Simulation summary

W2Fe3Co (#194) / r²SCAN + spin-orbit coupling / magnetic anisotropy constant -6.73 MJ/m³ / magnetic anisotropy energy -0.80 meV per magnetic atom / spin magnetisation 1.43 T